Computed values

| compound | symmetry | method | result |
|---|---|---|---|
| Br₆Cs₅In | C2/m | r2SCAN+rVV10 | cell volume V (Z = 2) 1077 Å³ |
| Al₂As₂Ca | R3̄m | N12 | cell volume V (hexagonal axes) 334.8 Å³; number of formula units Z 3 |